Simulation summary

crystal; space group; case; method; WF [eV]
MnGa6 (001) surface; P21/m; -; r2SCAN meta-GGA; 4.17
VTc2Ga (210) surface; Fm-3m; -; r2SCAN+rVV10; 4.42
Y2SnN (11-20) surface; R-3m; 3.5 Å film; DFT-LDA; 2.93
Ti8Al4CO3 (10-10) surface; P-3m1; top layer 2 Al (out of Ti4Al2), then 4 Ti (out of Ti4Al2) and CO3; r2SCAN meta-GGA; 3.73